{"formula": "NbNi3Zn2", "sg": "No. 123", "xc": "DFT (r2SCAN)", "resistivity times mean free path along worst axis [×10⁻¹⁶ Ω m²]": 12.6}